Computed values

When VNi2Ca5O10 [I4/mmm] is calculated with PBE+U, the unit cell volume (Z = 2) is 447.1 Å³.
We ran PET-OMat-S (machine-learned potential) on OsRuPu2B8 [Amm2] (remark: not the ground state) and found that its unit cell volume is 246.0 Å³ and its number of atoms in the cell is 24.
We ran PBEsol+D3 on Na3AgC2O6 [P-6m2] and found that its volume of the conventional unit cell is 143.3 Å³ and its number of formula units Z is 1.
When SbGaCl6 [C2] is calculated with r2SCAN+D3(BJ), the cell volume (Z = 2) is 419.3 Å³ and the volume per atom is 26.21 Å³.
We ran MACE-MPA-0 (machine-learned potential) on NiIr2Ge2Si [P3m1] and found that its unit cell volume (6 atoms) is 88.95 Å³.
When ZnCdMg2Se4 [Amm2] is calculated with r2SCAN+D3(BJ), the unit-cell volume is 409.0 Å³, the number of formula units Z is 2 and the volume per atom is 25.56 Å³.
When SnInAg [P2/m] is calculated with DFT-PBEsol, the volume of the conventional unit cell is 134.8 Å³ and the number of atoms in the cell is 6.
When C6H12N2O5S [P-1] is calculated with r2SCAN+rVV10, the cell volume V is 426.9 Å³, the number of atoms in the cell is 52 and the volume per atom is 8.210 Å³.
When Nb3RuC2N2 [P3m1] is calculated with DFT-r2SCAN, the cell volume V is 87.52 Å³ and the number of atoms in the cell is 8.
We ran DFT-PBEsol on CeFe2P2 [I4/mmm] and found that its unit cell volume (Z = 2) is 141.8 Å³.
We ran r2SCAN+U on Mn7SiO12 [I41/acd] and found that its cell volume V is 1682 Å³, its number of formula units Z is 8 and its volume per atom is 10.51 Å³.
We ran PET-OMat-S (machine-learned potential) on Cu2RhMg [P4/mmm] and found that its volume of the unit cell (4 atoms) is 54.47 Å³.
We ran MACE-MPA-0 (machine-learned potential) on MnPd4CuNi3 [Fmm2] and found that its conventional cell volume is 484.6 Å³, its number of formula units Z is 4 and its volume per atom is 13.46 Å³.
When Ge6B7As6N7 [P-6] is calculated with DFT-r2SCAN, the volume of the unit cell is 458.4 Å³ and the number of formula units Z is 1.
When UGdH2I4 [P-6m2] is calculated with r2SCAN+rVV10, the unit-cell volume (8 atoms) is 220.8 Å³ and the volume per atom is 27.60 Å³.
When Ba2AlNbO6 [Fm-3m] is calculated with DFT-PBE, the unit cell volume (40 atoms) is 520.8 Å³.
When SnS2 [Fd-3m] is calculated with r2SCAN+rVV10, the cell volume is 1110 Å³, the number of formula units Z is 16 and the volume per atom is 23.12 Å³.
When Al4Cu2Rh [Cmmm] is calculated with DFT (LDA), the unit-cell volume is 194.0 Å³, the number of atoms in the cell is 14 and the volume per atom is 13.86 Å³.
We ran MACE-MPA-0 (machine-learned potential) on TiCu3NaSe4 [P-43m] and found that its cell volume V (9 atoms) is 208.0 Å³.
When HgRb4P2 [R-3m] is calculated with DFT-PBEsol, the cell volume V (hexagonal axes) is 817.0 Å³, the number of atoms in the cell is 21 and the volume per atom is 38.90 Å³.
When Nb4WCN4 [P-6m2] is calculated with rev-vdW-DF2, the cell volume is 109.5 Å³ and the number of atoms in the cell is 10.
We ran PET-OMat-S (machine-learned potential) on NiGe4 [P4/nbm] and found that its conventional cell volume (10 atoms) is 168.0 Å³ and its volume per atom is 16.80 Å³.
We ran DFT-r2SCAN on Mo2Ta [Fd-3m] and found that its conventional cell volume is 406.3 Å³ and its number of formula units Z is 8.
We ran PET-MAD-S 1.6 (machine-learned potential) on Cd4ZnHg3Se8 [Cm] and found that its conventional cell volume is 906.8 Å³ and its number of formula units Z is 2.
We ran MACE-MPA-0 (machine-learned potential) on Cu4Ni3Co [Cmm2] and found that its unit cell volume (Z = 2) is 182.9 Å³.
We ran PET-MAD-S 1.6+D3(BJ) (machine-learned potential) on Hg3SeTe2 [Cc] and found that its unit cell volume is 789.9 Å³ and its number of formula units Z is 4.
We ran DFT-HSE06 on Au3Zn2CuSi2Te8 [P-4] and found that its cell volume is 459.8 Å³ and its number of formula units Z is 1.
When CsLi2TaS4 [I-42m] is calculated with DFT-PBEsol, the volume of the unit cell is 405.2 Å³ and the number of formula units Z is 2.
We ran DFT-PBEsol on AgAu4AlSn2 [Pmm2] and found that its unit-cell volume is 149.9 Å³ and its number of formula units Z is 1.
We ran DFT-r2SCAN on Cd2AuAg3O8 [P-1] and found that its unit cell volume (14 atoms) is 175.2 Å³ and its volume per atom is 12.52 Å³.
When Ru4NbTi3 [P4/mmm] is calculated with r2SCAN+rVV10, the cell volume V is 116.9 Å³, the number of atoms in the cell is 8 and the volume per atom is 14.62 Å³.
We ran MACE-MPA-0 (machine-learned potential) on Mg3HgTe2Se2 [Cmm2] and found that its volume of the conventional unit cell is 504.7 Å³, its number of formula units Z is 2 and its volume per atom is 31.54 Å³.